r2SCAN predicts that orthorhombic Cu5CsS3 has an elastic constant (C11) of 83.0 GPa, an elastic constant (C12) of 27.9 GPa, an elastic constant (C13) of 27.6 GPa, an elastic constant (C22) of 98.8 GPa, an elastic constant (C23) of 25.2 GPa and an elastic constant (C33) of 47.0 GPa.
r²SCAN+rVV10 gives ZnSnP2(100)/BaSnO3(100), fit 2 a work of separation of 0.803 J/m², a shortest distance across of 1.67 Å and an interface dipole of 0.565 eV.
HSE06 + SOC gives holes in RhNaRb2F6 [Fm-3m] (remark: The holes are so heavy that they may hop rather than move in bands, which the calculation assumes) a Seebeck coefficient at 900 K (doping 1e+18 per cm³) of 854 μV/K, a Seebeck coefficient at 900 K (doping 1e+19 per cm³) of 656 μV/K, a Seebeck coefficient at 900 K (doping 1e+20 per cm³) of 457 μV/K and a Seebeck coefficient at 900 K (doping 1e+21 per cm³) of 257 μV/K.
NEVPT2 gives Al22Mg7O40 [Cm] an energy of Ni²⁺'s ³T2 band of 1.341 eV, an energy of Ni²⁺'s ³T1(F) band of 2.25 eV and an energy of Ni²⁺'s ³T1(P) band of 3.79 eV.